According to LDA, rock salt strontium sulphide has a total (electronic + ionic) dielectric constant of 11.3. Experiment gives it a static permittivity of 9.4. According to r2SCAN, Sr3BCNCl2 (Pnma) has a total (electronic + ionic) dielectric constant of 9.7.